First-principles data

Tl$_3$PaSe$_4$ [I$\bar{4}$3m] was studied in r2SCAN+rVV10, where its cell volume (Z = 2) equals 489.9 Å³.

Within optB86b-vdW, GeRuTe [Pmn2$_1$] is found to have a cell volume (Z = 2) of 117.4 Å³.

Within r2SCAN+U, CeCmV$_2$O$_8$ [I$\bar{4}$m2] is found to have a cell volume (24 atoms) of 349.0 Å³.

Ca2Ta2O7 [C2] was studied in r2SCAN, where its cell volume (308 atoms) equals 3970 Å³.

Within PET-OMat-S (machine-learned potential), CoFe2Ni [Cmmm] is found to have a cell volume of 89.89 Å³ and a number of atoms in the cell of 8.

InSn3C3N [Pm] was studied in LDA, where its cell volume equals 121.7 Å³, its number of atoms in the cell equals 8 and its volume per atom equals 15.21 Å³.

Within PET-OMAD-S (machine-learned potential), CSi$_3$ [P$\bar{4}$m2] is found to have a cell volume of 58.38 Å³, a number of atoms in the cell of 4 and a volume per atom of 14.60 Å³.

CsCl-type PuSb was studied in PBEsol, where its cell volume equals 50.71 Å³ and its number of formula units Z equals 1.

NbTiN [P31m] was studied in MACE-MPA-0 (machine-learned potential), where its cell volume equals 117.5 Å³, its number of formula units Z equals 3 and its volume per atom equals 13.06 Å³.

La$_2$CuGeAl$_6$ [P4mm] was studied in HISS, where its cell volume (10 atoms) equals 201.0 Å³ and its volume per atom equals 20.10 Å³.

Within r2SCAN, La$_2$MnO$_4$ [Fmmm] is found to have a cell volume of 393.2 Å³, a number of formula units Z of 4 and a volume per atom of 14.04 Å³.

TaNb6P7 [P-6m2] was studied in PBE, where its cell volume equals 224.1 Å³ and its number of atoms in the cell equals 14.

Within MACE-MPA-0+D3(BJ) (machine-learned potential), MgZn2Se3 [P3m1] is found to have a cell volume (12 atoms) of 287.6 Å³ and a volume per atom of 23.97 Å³.

Within r2SCAN+rVV10, AuInSi$_2$Te$_6$ [C2/c] is found to have a cell volume of 1292 Å³ and a number of formula units Z of 4.

Within r2SCAN+rVV10, C$_{12}$H$_8$N$_2$NaO$_8$P [P$\bar{1}$] is found to have a cell volume of 647.0 Å³ and a number of formula units Z of 2.

Cu was studied in GFN1-xTB (tight binding), where its cell volume (4 atoms) equals 55.84 Å³.

IrTi$_4$Al$_5$ [P4/mmm] was studied in BEEF-vdW, where its cell volume (10 atoms) equals 158.3 Å³.

AgCd$_2$GaO$_4$ [Aem2] was studied in r2SCAN, where its cell volume (32 atoms) equals 480.7 Å³.

LaNi2PN [Cmcm] was studied in HISS+SOC, where its cell volume (Z = 4) equals 270.1 Å³.

Fe$_{32}$AsSe$_8$S$_{23}$ [Cm] was studied in r2SCAN, where its cell volume (128 atoms) equals 2584 Å³.

Within PET-OMat-S (machine-learned potential), Sc2CuO3S [P-6m2] is found to have a cell volume of 107.8 Å³ and a number of atoms in the cell of 7.

Tb$_2$TiN$_2$S$_2$ [I4/mmm] was studied in r2SCAN, where its cell volume equals 221.9 Å³ and its number of formula units Z equals 2.

Within r2SCAN, BaRh$_3$In$_2$ [P6/mmm] is found to have a cell volume of 126.1 Å³, a number of formula units Z of 1 and a volume per atom of 21.01 Å³.

Zr2Sn5Te2 [I4/mmm] was studied in r2SCAN, where its cell volume equals 480.6 Å³, its number of formula units Z equals 2 and its volume per atom equals 26.70 Å³.